DFT (r2SCAN) predicts that Ta₃Ca₂Na₂O₁₀ [I4/mmm] has a crystal density of 6.21 g/cm³, an E_hull (compound itself excluded from the hull) of 73 meV per atom, a cohesive energy of 6.42 eV/atom and a DOS(E_F) of 0.09 per eV per atom.